Computed values

KNa2Ag3P2 in R-3m by r²SCAN -> net magnetic moment 0.00 μB per formula unit
LaRu3Pb2 in P6/mmm by vdW-DF2 -> net magnetic moment 0.32 μB per formula unit